## BiITe (P3m1, trigonal)
r²SCAN+rVV10 results
mean phonon frequency ⟨ω⟩ for Bi atoms: 74 cm⁻¹
mean phonon frequency ⟨ω⟩ for Te atoms: 96 cm⁻¹
mean phonon frequency ⟨ω⟩ for I atoms: 71 cm⁻¹

## Ti3Sn7O20 (Cmmm)
BSE on r²SCAN results
linear dichroism at the O 1s absorption edge: 2.27 Mb
BSE core-exciton binding energy of the first O K-edge peak: 0.9 eV

## KP$_{2}$Pd$_{2}$ (C2/m, monoclinic)
r2SCAN results
average volume of potassium atoms by Bader partitioning: 22.9 Å³
average volume of palladium atoms by Bader partitioning: 20.5 Å³
average volume of phosphorus atoms by Bader partitioning: 24.2 Å³

## DyCrO3 (Pnma)
r²SCAN+U results
remark: 4f moments left out
maximum on-site magnetic moment: 2.37 μB
magnetization: 0.00 T
energy change from FM to the most stable non-FM ordering: -25 meV per magnetic atom
expt.: ordered moment 9.6 μB (orthorhombic perovskite, for Dy, neutron diffraction)

## Y$_{3}$Au$_{2}$/Si(001) interface
r²SCAN with HSE06 band edges results
remark: this method failed its lab check
n-type barrier height: 0.15 eV
p-type barrier height: 0.97 eV

## Ba$_{2}$CaIr$_{3}$O$_{12}$ (C2/m, monoclinic), recoil-free γ-ray resonance absorption by iridium-193
r2SCAN results
average isomer shift relative to Ir metal: 0.81 mm/s

## MoP2 (Cmc21), +2% biaxial strain in the (100) plane
r2SCAN results
lowest optical phonon frequency at Γ (imaginary shown as negative): 206.9 cm⁻¹

## Cl$_{4}$I$_{2}$O$_{6}$Pb$_{3}$ (C2/c, monoclinic)
r2SCAN results
I–O nearest-neighbor distance: 1.82 Å
Pb–O nearest-neighbor distance: 2.50 Å
Pb–Cl nearest-neighbor distance: 2.90 Å

## Cl$_{2}$GeTe (Pnna, orthorhombic)
r²SCAN+rVV10 results
computed minimum vertical gap between the valence and conduction bands: 1.31 eV
computed electronic band gap E$_{g}$ with SOC included: 1.33 eV

## CuO$_{2}$Pb (Cmmm, orthorhombic), in the unit cell of CaCuO$_{2}$
PBEsol+DMFT results
max. long-lived d moment (PM state): 0.057 μB
largest equal-time local magnetic moment of any d shell: 0.562 μB
effective mass enhancement: 1.044

## AsBrS$_{5}$ (P1, triclinic)
r²SCAN+rVV10 results
shear modulus: 6 GPa
Young's modulus (Y): 15 GPa

## junction between β-(Al$_{0.25}$Ga$_{0.75}$)$_{2}$O$_{3}$ and β-AlIn$_{0.25}$Ga$_{0.75}$O$_{3}$ grown on β-AlIn$_{0.25}$Ga$_{0.75}$O$_{3}$($\bar{2}$01)
a dielectric-dependent hybrid + spin-orbit coupling results
E$_{c}$(β-AlIn0.25Ga0.75O3) - E$_{c}$(β-(Al0.25Ga0.75)2O3): 0.302 eV
computed bandgap of β-(Al0.25Ga0.75)2O3: 5.459 eV
computed bandgap of β-AlIn$_{0.25}$Ga$_{0.75}$O$_{3}$: 5.769 eV

## C$_{5}$H$_{4}$O$_{3}$ (P2$_{1}$2$_{1}$2$_{1}$, orthorhombic)
HSE06 results
computed bandgap: 4.98 eV

## CsFeO$_{6}$Ti$_{2}$ (Immm, orthorhombic)
r²SCAN+U results
shear modulus: 28 GPa
Young's modulus (Y): 75 GPa

## AlHf (P4/mmm, tetragonal)
r2SCAN results
ρ$_{calc}$: 9.17 g cm⁻³
E$_{compound}$ − E$_{competing}$ phases: 84 meV atom⁻¹
cohesive energy E$_{c}$: 5.37 eV atom⁻¹
Fermi-level density of states: 0.65 per eV per atom
expt.: AlHf (Bf type, Cmcm): density 9.07 g/cm³ (powder, X-ray density from cell)

## Ac$_{2}$Po$_{3}$S$_{2}$ (Cmcm, orthorhombic)
r2SCAN results
cell volume per atom: 32.6 Å³ per atom

## NTa (P$\bar{6}$2m, hexagonal), biaxially strained by +1.6% in the (0001) plane
r2SCAN results
ε$_{zz}$ (z normal to the (0001) plane): -0.686 %

## SrHAsO4·H2O (Pbca)
r²SCAN shifted to the HSE06 gap results
refractive index extrapolated to infinite wavelength: 1.64
ε$_{inf}$: 2.69
real refractive index (589 nm): 1.65
birefringence in the long-wavelength limit: 0.013
birefringence value (Δn) at λ = 589 nm: 0.014
Abbe's number: 62

## CaGe$_{3}$La (Fddd, orthorhombic)
r2SCAN results
ρ$_{calc}$: 5.06 g cm⁻³
E$_{compound}$ − E$_{competing}$ phases: 15 meV atom⁻¹
cohesive energy E$_{c}$: 4.28 eV atom⁻¹
Fermi-level density of states: 0.04 per eV per atom

## OZn, Al-on-Zn substitution adjacent to a S-on-O substitution
HSE06 results
E$_{b}$ for Al$_{Zn}^{•}$ + S$_{O}^{×}$ -> (Al$_{Zn}$–S$_{O}$)$^{•}$ (> 0 is attractive): -0.50 eV

## FeI$_{12}$La$_{6}$Na (R$\bar{3}$, rhombohedral)
r²SCAN+rVV10 results
cell volume per atom: 40.9 Å³ per atom

## MnS$_{5}$Zn$_{4}$ (Cm, monoclinic)
r2SCAN results
Mn-site V$_{zz}$: -0.80 ×10²¹ V/m²
EFG asymmetry parameter η at the Mn site: 0.13
Mn quadrupolar coupling constant C$_{Q}$ (absolute value): 6.36 MHz
highest zero-field quadrupole resonance frequency of the Mn nuclei: 1.90 MHz

## C$_{3}$La$_{2}$MoW (Cm, monoclinic)
r2SCAN results
plasma energy ħω_p: 2.90 eV
Fermi-surface rms average of v$_{F}$: 4.21 ×10⁵ m/s
ρ$_{0}$ × λ: 25.7 ×10⁻¹⁶ Ω m²
lowest plasma frequency ω$_{p}$: 2.34 eV
ω$_{p}$,max: 3.39 eV
resistivity × MFP along the best axis: 20.6 ×10⁻¹⁶ Ω m²

## BiO$_{19}$Ta$_{7}$ (P$\bar{6}$c2, hexagonal), Ni-on-Ta substitution, 2c site (1/3, 2/3, 0)
HSE06 results
double donor level (2+/1+) above E$_{v}$: 1.05 eV
double donor level (2+/1+) below E$_{c}$: 3.36 eV
transition level (1+/3−) above E$_{v}$: 1.08 eV
transition level (1+/3−) below E$_{c}$: 3.34 eV